Calculated properties

monoclinic manganese(II) metavanadate, at T = 300 K; r²SCAN+U; median velocity of phonons carrying heat along the worst-conducting direction: 1.8 km/s; median phonon scattering time for heat-carrying modes in the direction of poorest heat conduction: 1.5 ps